Calculated properties

Formula	Symmetry	Theory	Result
TlAg3O3	P-62m	r2SCAN	volume of the conventional unit cell 117.5 Å³; number of atoms in the cell 7
Mn2LiRbI8	No. 147	r2SCAN+U+rVV10	volume of the conventional unit cell (12 atoms) 451.9 Å³
Zn2Pd12NbTa	No. 139	HSE06	volume of the conventional unit cell 477.6 Å³; number of atoms in the cell 32
Zn7Mg12Ba2	No. 174	r2SCAN	volume of the conventional unit cell 477.3 Å³; number of atoms in the cell 21